Computed values

compound  space group  case  method  remark  result  measured
MgCaSeS  Amm2  under uniaxial strain of -2.4% in the [010] direction  HSE06+BSE  -  binding energy of the lowest Q = 0 exciton 0.433 eV; BSE refractive index at 589 nm 2.454  -
SiO$_2$  P2$_1$2$_1$2$_1$  +2% (010) biaxial strain  HSE06+BSE  -  binding energy of the lowest Q = 0 exciton 1.312 eV; BSE refractive index at 589 nm 1.541  unstrained SiO2 (amorphous): refractive index 1.458 (visible); unstrained SiO2 (α-quartz, P3121): exciton binding energy 0.6 eV (single crystal, approximate, absorption edge minus first exciton peak)
Al$_3$ScN$_4$  R3m  -2.25% (11-20) biaxial strain  HSE06+BSE  -  binding energy of the lowest Q = 0 exciton 0.531 eV; E$_X$ (lowest bright state) 3.870 eV; BSE refractive index at 589 nm 2.358  -
LiCa2AgBr6  R3  on the lattice of LiCa2AgCl6  HSE06+BSE  -  binding energy of the lowest Q = 0 exciton 0.759 eV; BSE refractive index at 589 nm 2.112  -
Bi$_2$CsF$_7$  Cmmm  at a pressure of 2.5 GPa  HSE06+BSE  -  binding energy of the lowest Q = 0 exciton 1.026 eV; E$_X$ (lowest bright state) 3.929 eV; BSE refractive index at 589 nm 1.908  -
Be$_2$SrNa$_2$F$_8$  R-3m  sheared by +3.6% between the [11-20] and [1-100] axes  HSE06+BSE  -  binding energy of the lowest Q = 0 exciton 1.835 eV; E$_X$ (lowest bright state) 7.671 eV; BSE refractive index at 589 nm 1.451  -
KLa2NbO6  C2/m  -  HSE06+BSE  doubtful  binding energy of the lowest Q = 0 exciton 0.867 eV; E$_X$ (lowest bright state) 4.484 eV; BSE refractive index at 589 nm 2.075  -
NbScSrBaO$_6$  Cm  +1% (001) biaxial strain  G0W0+BSE  -  binding energy of the lowest Q = 0 exciton 0.531 eV; BSE refractive index at 589 nm 2.230  -
CS$_2$  P4$_2$/mnm  -  HSE06+BSE  -  binding energy of the lowest Q = 0 exciton 2.849 eV; E$_X$ (lowest bright state) 3.382 eV  -
PbF2  Fm-3m  -  HSE06+BSE  -  binding energy of the lowest Q = 0 exciton 0.658 eV; E$_X$ (lowest bright state) 5.239 eV; BSE refractive index at 589 nm 2.024  refractive index 1.73 (cubic, at 2000 nm)
NbGaO$_4$  F-43m  -  HSE06+BSE  -  binding energy of the lowest Q = 0 exciton 2.473 eV; E$_X$ (lowest bright state) 4.346 eV; BSE refractive index at 589 nm 1.711  -
ScLaO$_2$S  P4mm  -  HSE06+BSE  doubtful  binding energy of the lowest Q = 0 exciton 0.466 eV; E$_X$ (lowest bright state) 4.228 eV; BSE refractive index at 589 nm 2.322  -
inverse spinel TiMg$_2$O$_4$  Imma  -  HSE06+BSE  -  binding energy of the lowest Q = 0 exciton 1.021 eV; E$_X$ (lowest bright state) 3.438 eV; BSE refractive index at 589 nm 2.119  TiMg2O4 (cubic, Fd-3m): refractive index 1.959 (at 589 nm)
NaCl-type SrO  -  under uniaxial strain of +1% in the [110] direction  HSE06+BSE  -  binding energy of the lowest Q = 0 exciton 0.432 eV; E$_X$ (lowest bright state) 4.424 eV; BSE refractive index at 589 nm 2.070  unstrained SrO (Fm-3m): refractive index 1.802 (long-wavelength limit, n infinity)
SbF3  Ama2  -  HSE06+BSE  -  binding energy of the lowest Q = 0 exciton 1.234 eV; E$_X$ (lowest bright state) 4.794 eV; BSE refractive index at 589 nm 1.907  refractive index 1.62 (at 589 nm, middle principal value)
Hf$_3$Ca$_2$O$_8$  C2/m  sheared by +1.5% between the [100] and [010] axes  HSE06+BSE  -  binding energy of the lowest Q = 0 exciton 0.800 eV; E$_X$ (lowest bright state) 5.235 eV; BSE refractive index at 589 nm 2.011  -
Ca$_2$SrO$_3$  Immm  -  HSE06+BSE  -  binding energy of the lowest Q = 0 exciton 0.654 eV; E$_X$ (lowest bright state) 3.517 eV; BSE refractive index at 589 nm 2.005  -
Xe  Im-3m  -  HSE06+BSE  -  binding energy of the lowest Q = 0 exciton 1.555 eV; E$_X$ (lowest bright state) 5.824 eV; BSE refractive index at 589 nm 1.590  Xe (fcc, Fm-3m): exciton binding energy 1.02 eV (Wannier series Rydberg, fitted for n >= 2); Xe (solid, Fm-3m): refractive index 1.443 (at 546.1 nm, solid at the triple point)
CaSrRbO$_6$I  R3  -  HSE06+BSE  -  binding energy of the lowest Q = 0 exciton 1.762 eV; BSE refractive index at 589 nm 1.863  -
ScAlB2N4  Pm  -  HSE06+BSE  -  binding energy of the lowest Q = 0 exciton 0.406 eV; BSE refractive index at 589 nm 2.437  -
MgCO$_3$  P321  -  G0W0+BSE  -  binding energy of the lowest Q = 0 exciton 3.039 eV; E$_X$ (lowest bright state) 7.199 eV; BSE refractive index at 589 nm 1.648  MgCO3 (magnesite, R-3c): refractive index 1.65 (orientation-averaged, visible, relative to air)
SrSbAsO6  P312  +3% shear strain between [1-100] and [0001]  HSE06+BSE  -  binding energy of the lowest Q = 0 exciton 0.769 eV; reflectance (589 nm) 10.31 %; n(589 nm) 1.946  -
SbNO  I2$_1$2$_1$2$_1$  -  HSE06+BSE  -  binding energy of the lowest Q = 0 exciton 0.725 eV; E$_X$ (lowest bright state) 2.247 eV  -
TlZnCsCl$_4$  I4mm  -  HSE06+BSE  -  binding energy of the lowest Q = 0 exciton 0.898 eV; E$_X$ (lowest bright state) 4.146 eV; BSE refractive index at 589 nm 1.964  -
Cs2RbGaF6  Fm-3m  -  G0W0+BSE  -  binding energy of the lowest Q = 0 exciton 1.641 eV; E$_X$ (lowest bright state) 8.964 eV; BSE refractive index at 589 nm 1.501  -
ZrSrTeO$_6$  P312  at a pressure of 6 GPa  HSE06+BSE  -  binding energy of the lowest Q = 0 exciton 0.666 eV; reflectance (589 nm) 11.05 %; n(589 nm) 1.996  -
C6H8B2O4  P-1  +2.4% biaxial strain in the (010) plane, other dimensions held  G0W0+BSE  -  binding energy of the lowest Q = 0 exciton 1.607 eV; E$_X$ (lowest bright state) 4.421 eV; BSE refractive index at 589 nm 1.711  -
COSe  R3m  -  HSE06+BSE  -  binding energy of the lowest Q = 0 exciton 3.764 eV; E$_X$ (lowest bright state) 4.027 eV  -